DFT results

## CeMoO3 [R3c]
r²SCAN+U results
total spin moment: 0.00 μB per formula unit

## Lu2Y2C3 [Cmmm]
r²SCAN+rVV10 results
remark: the magnetic order is undecided
total spin moment: 0.85 μB per formula unit

## RhCu [P-6m2]
GGA-PBE results
remark: doubtful; another spin order may be lower
total spin moment: 0.53 μB per formula unit

## Fe3IrP2 [Pmc21]
r²SCAN results
total spin moment: 0.00 μB per formula unit

## Bi4Te [Cm]
r²SCAN+rVV10 results
total spin moment: 0.00 μB per formula unit

## Sr2PdP [P21/m]
r²SCAN+rVV10 results
total spin moment: 0.1 μB per formula unit

## PrMoC2 [Pnma]
r²SCAN results
remark: 4f moments left out
total spin moment: 0.00 μB per formula unit

## Fe2GaGe [Fm-3m]
DFT-LDA results
total spin moment: 0.03 μB per formula unit

## Hf4C3Cl2 [P-3m1]
r²SCAN results
total spin moment: 0.00 μB per formula unit

## FeCo4Pt6Rh [Pmm2]
DFT-LDA results
remark: another spin order may be lower
total spin moment: 11.82 μB per formula unit

## PbFe2Cl6 [P-31m]
HSE results
remark: another spin order may be lower
total spin moment: 8.00 μB per formula unit

## Ti6AgAu [I4/mmm]
r²SCAN results
remark: doubtful; another spin order may be lower
total spin moment: 4.67 μB per formula unit